crystal & symmetry & method & n(Ni 3d) per atom summed over filled states & band center ε_3d − E_F of occupied Ni states [eV] & n(Au 5d) per atom summed over filled states & band center ε_5d − E_F of occupied Au states [eV] & n(N 2p) per atom summed over filled states & band center ε_2p − E_F of occupied N states [eV] \\
\hline
cubic Au1 N1 Ni3 & Pm-3m & DFT (r2SCAN) & 8.7 & -1.67 & 9.8 & -4.47 & 4.3 & -6.40 \\